DFT results

Fr2KCuF6 (space group Fm-3m) / r2SCAN meta-GGA / cell volume per atom 19 Å3/atom
ordered Hf$_{1.5}$Zr$_{0.5}$Ga (space group Fmm2, #42), (001) slab, outermost layer 2 Hf, subsurface Zr / r2SCAN meta-GGA / WF 3.6 eV
CdAs$_{2}$ (space group P4$_{1}$2$_{1}$2, #92), (001) slab, thickness t = 15.4 Å / HISS / surface ionisation energy 5.1 eV
CaMgPt$_{2}$Al (space group I$\bar{4}$m2, #119) / r2SCAN meta-GGA / Ca 3d contribution to N(E$_{F}$) in states per eV per Ca atom 0.27 / Pt 5d contribution to N(E$_{F}$) in states per eV per Pt atom 0.19 / Al 3p contribution to N(E$_{F}$) in states per eV per Al atom 0.54
Ba$_{2}$CuSn$_{3}$ (space group Fmmm, #69) / r2SCAN meta-GGA / wavelength of the reflectance dip 460 nm / reflectance at the dip 41 %
La$_{2}$RhIn$_{8}$ (space group P4/mmm, #123) / r2SCAN meta-GGA / Drude plasma frequency 4.5 eV / RMS Fermi speed 0.73 ×10⁶ m/s / Allen–Dynes logarithmically averaged phonon energy 10 meV / λ-weighted rms phonon frequency √⟨ω²⟩ 12 meV / product λ⟨ω²⟩ of electron-phonon coupling strength and mean-square phonon energy 50 meV² / energy below which phonons contribute 50% of the EPC constant λ 10 meV
Mg$_{3}$CrN$_{4}$ (space group Pmn2$_{1}$, #31), conduction-band electrons / HSE06 + SOC / peak relaxation-time-normalized power factor at 300 K 18 ×10¹⁰ W/(m K² s) / peak relaxation-time-normalized power factor at 600 K 29 ×10¹⁰ W/(m K² s) / peak relaxation-time-normalized power factor at 900 K 31 ×10¹⁰ W/(m K² s)
CaBi$_{7}$Ti$_{6}$O$_{24}$ (space group P1, #1) / HSE06 hybrid DFT / largest absolute integrated magnetization in any O atomic sphere 0.20 Bohr magnetons / largest absolute integrated magnetization in any Bi atomic sphere 0.11 Bohr magnetons
Mg3ZnO4 (space group Cmmm), Li on Zn's site / DD-RSH-CAM (remark: further charges may be stable) / (-/+) CTL above the VBM 1.35 eV / (-/+) CTL below the CBM 5.79 eV
Y6SeO12 (space group R-3), Y vacancy / r2SCAN with HSE06 band edges / ZPL of the conduction-band-to-defect transition (initial charge state -2) 1.81 eV / reorganization energy for electron capture by the q = -2 defect 1.26 eV / average phonon energy ⟨ħω⟩ for electron trapping at a defect of charge -2 49 meV / lower limit on the Huang–Rhys factor for electron capture by a center of charge -2 25.8 / classical barrier for nonradiative electron capture in the -2 charge state 0.06 eV
TiCo2P2 (space group I4/mmm), on the lattice of ZrCo2P2 / r2SCAN meta-GGA / DOS near E$_{F}$ (about ±0.2 eV) 0.450 states/eV per atom / spin polarization near the Fermi level -1.21 % / maximum atom-resolved spin moment 0.687 Bohr magnetons
Ge$_{3}$SeTe$_{2}$ (space group P3m1, #156) / PBE0 / cell volume per atom 26 Å3/atom